[r2SCAN] BaPd₃Sb₂ in C2/m: unit cell volume = 565.9 Å³, number of formula units Z = 4
[SOGGA] Sc₃InN₄ in C2/m: unit cell volume = 183.6 Å³, number of atoms in the cell = 16, volume per atom = 11.48 Å³
[PET-MAD-S 1.6 (machine-learned potential)] Cu₂O in Pn3̄m: unit cell volume = 76.31 Å³, number of formula units Z = 2
[PET-OMat-S (machine-learned potential)] Mo₃Cu in Pm3̄n: unit cell volume (8 atoms) = 118.8 Å³
[HSEsol] TaTi3Mo4 in Pmm2: cell volume = 127.5 Å³, number of formula units Z = 1
[r2SCAN] In₃Zn in Pm3̄m: volume of the unit cell (Z = 1) = 93.14 Å³
[r2SCAN+rVV10] Sb2Te3 in Fdd2: unit cell volume = 1336 Å³, number of atoms in the cell = 40
[r2SCAN] Ga2SiO5 in P21/c: volume of the conventional unit cell (Z = 8) = 670.1 Å³, volume per atom = 10.47 Å³